First-principles data

tetragonal CuCrAsO<sub>6</sub> (space group P4<sub>2</sub>nm, #102) was studied in hybrid DFT (HSE06), where its maximum absolute site-projected moment within Cr spheres equals 1.69 μB, its maximum absolute site-projected moment within Cu spheres equals 1.13 μB and its maximum absolute site-projected moment within O spheres equals 0.19 μB. Within hybrid DFT (HSE06), orthorhombic LaCuMg<sub>2</sub>Se<sub>4</sub> (space group Cmcm, #63) is found to have a calculated minimum direct band gap of 2.19 eV and a calculated E<sub>gap</sub> with SO coupling of 1.63 eV. Cs3Ca2NpS6 (space group C2/m) was studied in hybrid DFT (HSE06), where its calculated minimum direct band gap equals 2.08 eV. L12 VPt<sub>3</sub> was studied in DFT (r2SCAN), where its modulus of the V atomic spin moment with SO coupling equals 1.68 μB and its total spin moment (SOC included) equals 1.42 μB per formula unit.